| compound | space group | system | theory | result |
|---|---|---|---|---|
| Ag4AuBi | Pmma, no. 51 | - | DFT (r2SCAN) | theoretical E_gap with SO coupling 0.00 eV |
| MgZn3O4 | P-4m2, no. 115 | +2% biaxial strain in the (001) plane | DFT-PBEsol | lowest optical-branch frequency at the BZ center (negative for an imaginary mode) 110.1 cm^-1; lattice thermal conductivity at 300 K, averaged over x, y and z 29.34 W m-1 K-1; lattice contribution to the thermal conductivity normal to the c axis at 300 K 32.27 W m-1 K-1; c-axis lattice thermal conductivity at 300 K 23.48 W m-1 K-1; average κL at 300 K (isotopically pure) 31.52 W m-1 K-1 |